Simulation summary

* MoY₆O₁₂ (R3̄), Yᵢ defect: HSE06 (remark: further charges may be stable) emission width at 300 K (hole capture at charge +2) 0.68 eV
* ordered Ni₃Ga₀.₅Al₀.₅ (P4/mmm): r2SCAN plasma frequency 4.11 eV, rms Fermi velocity 3.80 ×10⁵ m/s, resistivity times mean free path 12.6 ×10⁻¹⁶ Ω m², lowest plasma frequency 3.96 eV, highest plasma frequency 4.19 eV, resistivity times mean free path along best axis 12.3 ×10⁻¹⁶ Ω m²